First-principles data

HfRh4Zn2Al in P4/mmm by PBEsol + spin-orbit coupling -> phonon energy at 50% accumulation of the 77 K electrical resistivity 15 meV
β′-AgZn in Pm-3m, no. 221 by DFT (r2SCAN) -> phonon energy at 50% accumulation of the 77 K electrical resistivity 7.4 meV
TiNiAs in Pnma, no. 62 by DFT (r2SCAN) -> phonon energy at 50% accumulation of the 77 K electrical resistivity 15 meV
YMgZn in P-62m, no. 189 by DFT (r2SCAN) -> phonon energy at 50% accumulation of the 77 K electrical resistivity 11 meV
Sc2PdCuGa4 in Amm2 by DFT (r2SCAN) -> phonon energy at 50% accumulation of the 77 K electrical resistivity 14 meV
LaPt2Zn2 in I4/mmm by DFT (r2SCAN) -> phonon energy at 50% accumulation of the 77 K electrical resistivity 6.0 meV
ordered Hf0.5Zr0.5Al2 in F-43m, no. 216 by DFT (r2SCAN) -> phonon energy at 50% accumulation of the 77 K electrical resistivity 18 meV